Computed values

compound; space group; system; functional; remark; result
BaMgAg2V2O8; #147; uniaxial strain ε = +0.75% along [1-100]; HSE12s; -; lowest zone-center optical phonon frequency (negative if imaginary) 43.20 cm-1
HfNb2O4; #141; -; DFT-PBEsol; -; volume 10.9 Å³/atom
GdPb3; #221; -; DFT-r2SCAN; -; "number of electrons in occupied 6p states per Pb atom 2.4; centroid of the occupied Pb 6p PDOS (E_F = 0) -2.71 eV"
Hf2SnS3Se3; P3m1; -1.5% biaxial strain in the (0001) plane; rVV10; -; volume 24.0 Å³/atom
Pm15YSe8O48; #1; -; DFT-HSE06; 4f levels left out; calculated electronic band gap 4.83 eV
Ga4Al2N3As3; P-4m2; -; DFT-HSE06; -; calculated electronic band gap 0.00 eV
soddyite (U2SiO8·2H2O); -; p-type transport; r2SCAN + spin-orbit coupling; -; "Seebeck coefficient S at T = 300 K and doping concentration 1e+18 cm⁻³ 577 μV K⁻¹; Seebeck coefficient S at T = 300 K and doping concentration 1e+19 cm⁻³ 380 μV K⁻¹; Seebeck coefficient S at T = 300 K and doping concentration 1e+20 cm⁻³ 192 μV K⁻¹; Seebeck coefficient S at T = 300 K and doping concentration 1e+21 cm⁻³ 60 μV K⁻¹"
LaYAu2O4; #164; superlattice period 1 + 1; DFT-r2SCAN; -; electron effective mass 0.49 m_e
TaNb3V4O20; #6; electrons as charge carriers; HSE06 + spin-orbit coupling; -; "Seebeck coefficient S at T = 900 K and doping concentration 1e+18 cm⁻³ -666 μV K⁻¹; Seebeck coefficient S at T = 900 K and doping concentration 1e+19 cm⁻³ -468 μV K⁻¹; Seebeck coefficient S at T = 900 K and doping concentration 1e+20 cm⁻³ -275 μV K⁻¹; Seebeck coefficient S at T = 900 K and doping concentration 1e+21 cm⁻³ -109 μV K⁻¹"
KSrTbWO6; F-43m; -; DFT-r2SCAN; -; electron effective mass 0.68 m_e
MgNbIr2; #139; -; DFT-r2SCAN; -; "400–700 nm absorption cross section per volume of a sphere in water in the small-particle limit 8.3 μm²/μm³; 700–1350 nm absorption cross section per volume of a sphere in water in the small-particle limit 4.0 μm²/μm³"
FeP4; C2221; -; DFT-r2SCAN; -; "band gap pressure coefficient 6.1 meV/GPa; calculated V(dE_g/dV) -0.90 eV; calculated hydrostatic deformation potential of the lowest direct gap (dE/d ln V) -0.35 eV; bulk modulus −V(∂P/∂V) 146 GPa"
BaAg2Se2; #164; -; HSE06 + spin-orbit coupling; -; undoped Seebeck coefficient at 900 K -540 μV K⁻¹
BNbO4; F-43m; -; HSE06+BSE; -; "ground-state direct-exciton binding energy 2.292 eV; photon energy of the first optically allowed exciton resonance 4.240 eV; RI at 589 nm (incl. excitons) 1.735"
HfTiMnFe; #216; -; DFT-r2SCAN; -; formation energy -0.09 eV atom⁻¹
alpha-PbO; #129; p-type transport; r2SCAN + spin-orbit coupling; -; "Seebeck coefficient S at T = 600 K and doping concentration 1e+18 cm⁻³ 693 μV K⁻¹; Seebeck coefficient S at T = 600 K and doping concentration 1e+19 cm⁻³ 495 μV K⁻¹; Seebeck coefficient S at T = 600 K and doping concentration 1e+20 cm⁻³ 296 μV K⁻¹; Seebeck coefficient S at T = 600 K and doping concentration 1e+21 cm⁻³ 104 μV K⁻¹"